r²SCAN+U gives LaMn3Ga4O12 (Im-3) a B/G of 1.94, a longitudinal sound velocity v_L of 7.53 km/s, a shear-wave speed c_s of 4.16 km/s, a Debye-averaged speed of sound of 4.64 km/s, a Debye temperature θ_D of 637 K and a glass limit of κ_lat of 1.9 W m-1 K-1.
r²SCAN gives Au3Zn2Al2 (C2/m) (remark: metallic, and in good metals electrons carry most of the heat) a B/G of 4.21, a longitudinal sound velocity v_L of 3.74 km/s, a shear-wave speed c_s of 1.59 km/s, a Debye-averaged speed of sound of 1.79 km/s, a Debye temperature θ_D of 208 K and a glass limit of κ_lat of 0.58 W m-1 K-1.
r²SCAN gives Sc5Sb4S (I4/mmm) (remark: metallic, and in good metals electrons carry most of the heat) a B/G of 1.66, a longitudinal sound velocity v_L of 5.06 km/s, a shear-wave speed c_s of 2.93 km/s, a Debye-averaged speed of sound of 3.25 km/s, a Debye temperature θ_D of 335 K and a glass limit of κ_lat of 0.73 W m-1 K-1.
r²SCAN gives Mn2Fe5Al (I4/mmm) (remark: metallic, and in good metals electrons carry most of the heat) a B/G of 2.44, a longitudinal sound velocity v_L of 5.65 km/s, a shear-wave speed c_s of 2.91 km/s, a Debye-averaged speed of sound of 3.26 km/s, a Debye temperature θ_D of 419 K and a glass limit of κ_lat of 1.2 W m-1 K-1.
r²SCAN gives CaAg3O(PO4)3 (P21/m) a B/G of 3.06, a longitudinal sound velocity v_L of 4.96 km/s, a shear-wave speed c_s of 2.37 km/s, a Debye-averaged speed of sound of 2.66 km/s, a Debye temperature θ_D of 339 K and a glass limit of κ_lat of 0.99 W m-1 K-1.
r²SCAN gives MgNi4In (F-43m) (remark: metallic, and in good metals electrons carry most of the heat) a B/G of 2.63, a longitudinal sound velocity v_L of 5.34 km/s, a shear-wave speed c_s of 2.68 km/s, a Debye-averaged speed of sound of 3.01 km/s, a Debye temperature θ_D of 380 K and a glass limit of κ_lat of 1.1 W m-1 K-1.
r²SCAN predicts that KBrO4 (Pnma) has a B/G of 2.10, a longitudinal sound velocity v_L of 3.28 km/s, a shear-wave speed c_s of 1.77 km/s, a Debye-averaged speed of sound of 1.98 km/s, a Debye temperature θ_D of 232 K and a glass limit of κ_lat of 0.59 W m-1 K-1.
r²SCAN gives GaAl3N4 (P-43m) a B/G of 1.64, a longitudinal sound velocity v_L of 9.66 km/s, a shear-wave speed c_s of 5.60 km/s, a Debye-averaged speed of sound of 6.22 km/s, a Debye temperature θ_D of 841 K and a glass limit of κ_lat of 2.4 W m-1 K-1.
r²SCAN predicts that Ti5NiZn4 (P4/mmm) (remark: metallic, and in good metals electrons carry most of the heat) has a B/G of 2.09, a longitudinal sound velocity v_L of 5.64 km/s, a shear-wave speed c_s of 3.05 km/s, a Debye-averaged speed of sound of 3.40 km/s, a Debye temperature θ_D of 411 K and a glass limit of κ_lat of 1.1 W m-1 K-1.
r²SCAN+rVV10 predicts that LaBiOTe2 (P4/nmm) has a B/G of 3.13, a longitudinal sound velocity v_L of 3.31 km/s, a shear-wave speed c_s of 1.57 km/s, a Debye-averaged speed of sound of 1.76 km/s, a Debye temperature θ_D of 171 K and a glass limit of κ_lat of 0.38 W m-1 K-1.
r²SCAN gives Sr3HfTi2O9 (P-3m1) a B/G of 1.61, a longitudinal sound velocity v_L of 7.46 km/s, a shear-wave speed c_s of 4.35 km/s, a Debye-averaged speed of sound of 4.82 km/s, a Debye temperature θ_D of 617 K and a glass limit of κ_lat of 1.7 W m-1 K-1.
r²SCAN predicts that Mg2TeO5 (C2/c) has a B/G of 1.88, a longitudinal sound velocity v_L of 7.07 km/s, a shear-wave speed c_s of 3.94 km/s, a Debye-averaged speed of sound of 4.39 km/s, a Debye temperature θ_D of 586 K and a glass limit of κ_lat of 1.7 W m-1 K-1.